Computed values

Q: What does r²SCAN+rVV10 give for rhombohedral MoS$_2$(0001) on cubic GaSb(111)A?
A: The work of separation is 0.198 J/m², the shortest distance across is 3.06 Å and the interface dipole is 0.566 eV.

Task: estimate the r²SCAN+U result for SrCaV(PO$_4$)$_2$ (space group P$\bar{1}$, #2).
Answer: mean electron mass 0.74 electron masses

Task: estimate the r²SCAN+rVV10 with HSE06 band edges result for interstitial Cd in rubidium cadmium chloride (space group Pnma, #62) (remark: further charges may be stable).
Answer: zero phonon line (hole capture at charge 0) 3.04 eV, relaxation energy (hole capture at charge 0) 1.09 eV, mean phonon energy (hole capture at charge 0) 23 meV, lower bound on the Huang Rhys factor (hole capture at charge 0) 46.9, classical barrier to nonradiative capture (hole capture at charge 0) 0.87 eV and emission peak if radiative (hole capture at charge 0) 1.95 eV

Q: What does r2SCAN meta-GGA give for LaGeSbO$_6$ (space group P312, #149)?
A: The largest shear thickness coupling k2 is 0.7 %, the largest clamped film e31f is 0.39 C/m² and the largest harvesting figure is 1.1 GPa.

Q: What does r²SCAN+rVV10 give for a-SbTeSe (atomic ratio Sb:Te:Se = 16:69:15) (remark: a learned potential made the glass)?
A: The harmonic heat capacity (500 K) is 0.207 J/(g K) and the harmonic heat capacity (600 K) is 0.208 J/(g K).

Task: estimate the r2SCAN meta-GGA result for the niobium nickel phosphide Nb$_4$NiP (space group P4/mcc, #124).
Answer: colour CIELAB (L*) 83, colour CIELAB (a*) -2, colour CIELAB (b*) 4 and colour CIELAB (C*) 4

Q: What does r²SCAN+U give for the silver iron fluoride AgFeF$_4$ (space group Cmcm, #63)?
A: The mean Bader charge (Ag) is 0.83 e, the mean Bader charge (Fe) is 2.15 e and the mean Bader charge (F) is -0.74 e.

Q: What does r²SCAN+U give for the cerium tungsten oxide Ce$_2$W$_3$O$_{12}$ (space group C2/c, #15)?
A: The bulk modulus is 65 GPa.

Q: What does r2SCAN meta-GGA give for the yttrium aluminum germanide YAlGe (space group Cmcm, #63)?
A: The electron phonon coupling lambda is 0.29, the three lowest branches share of lambda is 19 %, the superconducting temperature is 0.00 K, the superconducting temperature anisotropic is 0.00 K, the Sommerfeld coefficient with phonon enhancement is 2.5 mJ/(K² mol of formula units) and the states of both spins at Fermi level is 0.28 per eV per atom.

Task: estimate the r²SCAN + spin-orbit coupling result for ordered Ba$_{1.5}$Ca$_{0.5}$Ge (space group Ibam, #72) (remark: The undoped crystal's own electrons and holes change the coefficient by 10 μV/K or more up to 10¹⁸ per cm³ at 300 K, up to 10¹⁹ at 600 K and up to 10²⁰ at 900 K, and the second set's often at heavier doping and lower temperature too. Those values, of which some even have their sign reversed, hang on the gap, and on giving electrons and holes the same relaxation time. r2SCAN usually makes a gap too narrow. HSE06 gives these bands a gap of 0.33 eV).
Answer: undoped conductivity over relaxation time (c, 300 K) 0.065 ×10¹⁸ per Ω m s, undoped conductivity over relaxation time (c, 600 K) 0.75 ×10¹⁸ per Ω m s and undoped conductivity over relaxation time (c, 900 K) 2.2 ×10¹⁸ per Ω m s

Q: What does r²SCAN+rVV10 give for Fm-3m Pt(111) on R-3c LaAlO3(0001) (remark: this method failed a lab check: work of separation)?
A: The work of separation is 1.02 J/m².

Q: What does r2SCAN meta-GGA give for the La-Cu-Ga-Al compound La$_2$Cu$_3$GaAl$_4$ (space group P$\bar{4}$m2, #115)?
A: The unscreened plasma energy of free electrons is 4.65 eV, the least unscreened plasma energy over polarisations is 3.65 eV, the lowest plasmon is 13.37 eV, the sunlight absorbed by an opaque piece is 41 %, the daylight through a 10 nm film is 24 % and the width of hyperbolic range is 0.00 eV.